Calculated properties

Q: What does EAM (force field) give for Co2Ni7 (space group P-31m)?
A: The elastic constant C44 is 69.60 GPa, the Poisson's ratio (Hill average) is 0.305, the longitudinal speed of sound in a polycrystal is 5.668 km/s, the transverse speed of sound in a polycrystal is 3.000 km/s and the elastic Debye temperature is 449.5 K.

Q: What does r²SCAN give for PdAgZnCd (space group F-43m)?
A: The elastic constant C44 is 45.37 GPa and the Poisson's ratio (Hill average) is 0.430.

Task: estimate the PET-OMat-S (machine-learned potential) result for MoPt3Si5 (space group P3m1).
Answer: elastic constant C44 21.30 GPa, Poisson's ratio (Hill average) 0.424, longitudinal speed of sound in a polycrystal 4.480 km/s, transverse speed of sound in a polycrystal 1.625 km/s and elastic Debye temperature 215.4 K

Q: What does N12 give for InGa2Sb3 (space group P63mc)?
A: The elastic constant C44 is 21.53 GPa, the Poisson's ratio (Hill average) is 0.264, the Vickers hardness (empirical estimate) is 3.838 GPa, the longitudinal speed of sound in a polycrystal is 3.768 km/s, the transverse speed of sound in a polycrystal is 2.133 km/s and the elastic Debye temperature is 225.6 K.

Q: What does PET-OMAD-S (machine-learned potential) give for C3Si5Ge8 (space group R3m)?
A: The elastic constant C44 is 51.19 GPa, the Poisson's ratio (Hill average) is 0.254, the Vickers hardness (empirical estimate) is 8.396 GPa, the longitudinal speed of sound in a polycrystal is 6.145 km/s, the transverse speed of sound in a polycrystal is 3.527 km/s and the elastic Debye temperature is 448.5 K.

Q: What does PBEsol give for MgSn4Se5 (space group I4/m)?
A: The elastic constant C44 is 15.27 GPa and the Poisson's ratio (Hill average) is 0.280.

Q: What does SevenNet-l3i5 (machine-learned potential) give for CuGePS (space group R3m)?
A: The elastic constant C44 is 25.39 GPa, the Poisson's ratio (Hill average) is 0.327, the longitudinal speed of sound in a polycrystal is 5.060 km/s, the transverse speed of sound in a polycrystal is 2.568 km/s and the elastic Debye temperature is 320.3 K.

Q: What does PBEsol give for Sr3As2P (space group P-62m)?
A: The elastic constant C44 is 31.70 GPa, the highest zone-centre vibration of the computed cell is 399.0 cm⁻¹, the Poisson's ratio (Hill average) is 0.253, the longitudinal speed of sound in a polycrystal is 4.377 km/s, the transverse speed of sound in a polycrystal is 2.517 km/s and the elastic Debye temperature is 270.9 K.

Task: estimate the PET-MAD-S 1.6 (machine-learned potential) result for RbIrS2 (space group R-3m).
Answer: elastic constant C44 37.29 GPa, Poisson's ratio (Hill average) 0.261, longitudinal speed of sound in a polycrystal 4.390 km/s, transverse speed of sound in a polycrystal 2.498 km/s and elastic Debye temperature 299.1 K

Q: What does PET-OMat-S+D3(BJ) (machine-learned potential) give for SbGaSSe2 (space group R3m)?
A: The elastic constant C44 is 8.25 GPa and the Poisson's ratio (Hill average) is 0.310.

Task: estimate the MACE-MPA-0 (machine-learned potential) result for Ga2In2AlN5 (space group R-3m).
Answer: elastic constant C44 84.18 GPa, Poisson's ratio (Hill average) 0.303, longitudinal speed of sound in a polycrystal 6.612 km/s, transverse speed of sound in a polycrystal 3.515 km/s and elastic Debye temperature 529.6 K